{"compound": "barium lanthanum tin germanide (BaLaSn2Ge2)", "space_group": "P-3m1, No. 164", "method": "r2SCAN", "volume of the conventional unit cell [Å³]": 178.6, "number of formula units Z": 1, "volume per atom [Å³]": 29.77}
{"compound": "lanthanum mercury hafnium phosphide (LaHgHfP3)", "space_group": "P21/m, No. 11", "method": "r2SCAN+D3(BJ)", "volume of the conventional unit cell (12 atoms) [Å³]": 256.5}
{"compound": "Ca3SiSe", "space_group": "P3m1, No. 156", "method": "WC", "volume of the unit cell (Z = 1) [Å³]": 138.9, "volume per atom [Å³]": 27.78}
{"compound": "Zr5Sn3", "space_group": "P63/mcm", "method": "PBEsol", "cell volume (16 atoms) [Å³]": 352.0}